Y2S3 (C2/m) by PBEsol, Reuss's bound at 300 K -> PBEsol Reuss bulk modulus K_R at room temperature 49 GPa
trigonal SrGaGeH (P3m1) by hybrid DFT (HSE06) -> calculated smallest valence-to-conduction band separation at the same k-point 1.32 eV
rhombohedral sodium tantalum oxide (R-3c) by DFT (r2SCAN) -> cell length a 5.492 Å, cell parameter along the c axis 13.59 Å, calculated density 7.070 g cm⁻³, average distance from each atom to its closest neighbor 2.062 Å, Na–neighbour distance averaged over the 3 closest atoms 2.380 Å [lab value: NaTaO3 (Pnma): density = 7.127 g/cm³ (single crystal)]
PdIn (Pm-3m) by derived from the RPA on formation and cohesion (on PBEsol's orbitals) -> RPA formation energy of the compound per In atom -1.18 eV